| Compound | Space group | Functional | Remark | Result |
|---|---|---|---|---|
| Hf1 O9 V3 | P2$_{1}$/c | r2SCANh | the magnetic order is undecided | total magnetic moment 0.00 μB per formula unit |
| C1 Si2 Y4 | C2/m | r²SCAN | - | total spin moment 2.08 μB/formula unit |